| crystal | symmetry | functional | result |
|---|---|---|---|
| ZnAl2Se4 | I-4 | r2SCAN meta-GGA | conventional cell volume (14 atoms) 338.6 Å³ |
| AlCsH4 | I41/amd | r2SCAN+rVV10 | conventional cell volume (Z = 4) 439.7 Å³; volume per atom 18.32 Å³ |
| InN3ScY | Imm2 | SevenNet-l3i5+D3(BJ) (machine-learned potential) | conventional cell volume 154.4 Å³; number of atoms in the cell 12 |
| RhTe | P63/mmc | r2SCAN meta-GGA | volume of the unit cell 79.92 Å³; number of formula units Z 2; volume per atom 19.98 Å³ |
| MgNSc2 | P63/mmc | DFT (PBEsol) | unit cell volume 139.6 Å³; number of formula units Z 2 |
| zincblende InSb | - | DFT (PBE) | cell volume 292.8 Å³; number of formula units Z 4 |
| MnVZn6 | P4/mmm | MACE-MPA-0 (machine-learned potential) | volume of the conventional unit cell (Z = 1) 113.3 Å³; volume per atom 14.17 Å³ |
| ordered In0.5Ga0.5P | P3m1 | DFT (PBEsol) | unit cell volume 181.6 Å³; number of atoms in the cell 8 |
| Br4NbRbS | P4/n | r2SCAN meta-GGA | unit cell volume (Z = 2) 512.8 Å³ |
| Rh2Ti | Pnma | DFT (PBEsol) | conventional cell volume 168.0 Å³; number of formula units Z 4 |
| Co6Ge6Sc | P6/mmm | r2SCAN meta-GGA | conventional cell volume (Z = 1) 166.6 Å³; volume per atom 12.81 Å³ |
| LiMg2GaS4 | I-42m | r2SCAN meta-GGA | cell volume V (Z = 2) 343.2 Å³ |